Computed values

Within r2SCAN, Li2CoS2 [F-43m] is found to have a volume of the conventional unit cell of 1346 Å³, a number of formula units Z of 16 and a volume per atom of 16.82 Å³.
Within r2SCAN, AgBS2 [P21] is found to have a volume of the conventional unit cell of 153.2 Å³ and a number of formula units Z of 2.
rhombohedral Ni2Rh3 [R-3m, rhombohedral] was studied in r2SCAN, where its conventional cell volume (hexagonal axes, 15 atoms) equals 191.1 Å³.
Within PBE, orthorhombic GeIrLu [Pnma, orthorhombic] is found to have a unit cell volume (Z = 4) of 217.7 Å³ and a volume per atom of 18.14 Å³.
tetragonal nickel disilicide [I4/mmm, tetragonal] was studied in PET-OMat-S (machine-learned potential), where its unit-cell volume equals 76.67 Å³, its number of atoms in the cell equals 6 and its volume per atom equals 12.78 Å³.
Within r2SCAN, monoclinic Ni3Rh4 [Cm, monoclinic] is found to have a conventional cell volume of 176.5 Å³, a number of atoms in the cell of 14 and a volume per atom of 12.60 Å³.
Within r2SCAN, monoclinic NiRuSe4 [P21/c, monoclinic] is found to have a unit cell volume (Z = 2) of 216.5 Å³.
Within r2SCAN, orthorhombic Ca3In2Zn [Cmmm, orthorhombic] is found to have a volume of the conventional unit cell of 324.7 Å³ and a number of formula units Z of 2.
hexagonal Ag2B [P63/mmc, hexagonal] was studied in rMS-RPBEl, where its unit cell volume (Z = 2) equals 84.49 Å³ and its volume per atom equals 14.08 Å³.
cubic CuO4Tc [Fd-3m, cubic] was studied in r2SCAN+U, where its conventional cell volume (Z = 8) equals 637.4 Å³.
trigonal SSe2TeTi2 [P3m1, trigonal] was studied in rVV10, where its unit cell volume equals 141.6 Å³ and its number of formula units Z equals 1.
Within r2SCAN+D3(BJ), tetragonal Al2C2Ti3Y3 [P4mm, tetragonal] is found to have a unit-cell volume (Z = 1) of 184.0 Å³.
Within PBEsol, hexagonal C2WZr [P-6m2, hexagonal] is found to have a volume of the conventional unit cell of 44.77 Å³ and a number of formula units Z of 1.
tetragonal BaCaZn [I4mm, tetragonal] was studied in r2SCAN+SOC, where its cell volume equals 217.5 Å³, its number of formula units Z equals 2 and its volume per atom equals 36.26 Å³.
orthorhombic nickel germanide [Pnma, orthorhombic] was studied in PBEsol, where its conventional cell volume (Z = 4) equals 105.0 Å³.
Within r2SCAN+U, monoclinic Au6Co5MnO12 [C2/m, monoclinic] is found to have a unit cell volume of 538.1 Å³ and a number of atoms in the cell of 48.